## tungsten tantalum telluride WTa$_3$Te$_8$ (P-6m2, no. 187)
rev-vdW-DF2 results
cell volume (12 atoms): 319.0 Å³